First-principles data

crystal & space group & system & functional & result \\
\hline
RhNaRb$_2$F$_6$ & Fm-3m & at 300 kelvin & r2SCAN & heat-carrier mean free path (median) 18 nm; thermal-conductivity-weighted median phonon group velocity 2.1 km/s; τ$_{median}$ of heat-conducting phonons 6.7 ps \\
Zn$_2$Sc & P6$_3$/mmc & - & r2SCAN & imaginary dielectric function ε$_2$ (interband only) at 0.5 eV 91; imaginary dielectric function ε$_2$ (interband only) at 0.75 eV 51; imaginary dielectric function ε$_2$ (interband only) at 1 eV 35; imaginary dielectric function ε$_2$ (interband only) at 1.25 eV 38; imaginary dielectric function ε$_2$ (interband only) at 1.5 eV 23; imaginary dielectric function ε$_2$ (interband only) at 2 eV 14 \\
Rb2PuO2Cl4 & C2/m & - & r2SCAN+rVV10 & formation energy -2.35 eV/atom \\
SrAg6O4 & Pnna & - & the study of doping limits (r2SCAN, against HSE06's band edges) & n-type doping limit below the conduction band minimum 0.26 eV; Fermi-level limit for hole doping, measured upward from the top of the valence band 0.07 eV; doping limit (lesser of n-type and p-type) 0.07 eV \\
Fe$_5$SiC & Cmc2$_1$ & - & r2SCAN & plasma energy ħω_p 2.23 eV; Fermi velocity v$_F$ (rms) 2.06 ×10⁵ m/s; electrical resistivity times electron MFP 23.9 ×10⁻¹⁶ Ω m²; ω$_p$,min 1.89 eV; ħω_p (max) 2.65 eV; ρλ product along the best axis 16.6 ×10⁻¹⁶ Ω m² \\
ZnCu$_2$SiTe$_2$S$_2$ & Fmm2 & - & r2SCAN & first moment of the normalized copper partial phonon density of states 120 1/cm; first moment of the normalized zinc partial phonon density of states 127 1/cm; first moment of the normalized silicon partial phonon density of states 337 1/cm; first moment of the normalized tellurium partial phonon density of states 125 1/cm; first moment of the normalized sulfur partial phonon density of states 255 1/cm \\
Au$_2$LaCa & Amm2 & - & r2SCAN & principal component of the electric field gradient at the calcium site -0.69 ×10²¹ V/m²; EFG asymmetry parameter η at the Ca site 0.42; Ca NQCC (absolute value) 0.684 MHz; highest pure quadrupole resonance frequency of calcium 0.144 MHz; principal component of the electric field gradient at the lanthanum site 1.72 ×10²¹ V/m² \\
TiPt2Se3Te3 & P31m & +2.4% biaxial strain in the (0001) plane & r2SCAN-L & density of electronic states g(E) within roughly 0.2 eV on either side of the Fermi level 0.173 states/eV per atom \\